Computed values

Crystal, Space group, Theory, Total magnetic moment [μB per formula unit]
CeGaSbO₆, P312, r²SCAN, 0.00